Calculations on ordered Mg0.25Hg0.75Se (R3m) with HSE06 yield a calculated smallest direct gap of 0.377 eV.